[r2SCAN] Ti2Ni2Ir2ZnAl [P-4m2]: states at the Fermi level per eV per atom of its element (Ti 3d) = 0.76, states at the Fermi level per eV per atom of its element (Ni 3d) = 0.51, states at the Fermi level per eV per atom of its element (Ir 5d) = 0.27, states at the Fermi level per eV per atom of its element (Zn 3d) = 0.011, states at the Fermi level per eV per atom of its element (Al 3p) = 0.26
[PET-OMAD-S (machine-learned potential)] PdO2F [No. 20], +1.5% biaxial strain in the (010) plane: energy relative to the unstrained cell = 2.377 meV/atom, mean in-plane stress, positive in tension = 2.073 GPa
[HSE06] TeSe [Pmmn]: calculated band gap = 0.00 eV; vs lab value: Se0.5Te0.5 (alloy, P3121): optical gap 0.75 eV (approximate, nominal composition, optical absorption)
[r2SCAN] SnCs2F6 [No. 164]: shear modulus = 12.2 GPa, Young's modulus = 31.5 GPa, Poisson ratio = 0.29, density = 4.78 g/cm³, hydrostatic bulk modulus = 24.6 GPa, universal anisotropy index = 0.38